r2SCAN+rVV10 run on Sc2SeBr2 [R-3m] finished: daylight through a 10 nm film = 63 %, width of hyperbolic range = 0.92 eV, mean interband ε2 from 800 to 2500 nm = 4.0
r2SCAN+U run on tetragonal CaNiO3 [I4/mcm] finished: daylight through a 10 nm film = 61 %, width of hyperbolic range = 0.00 eV, mean interband ε2 from 800 to 2500 nm = 16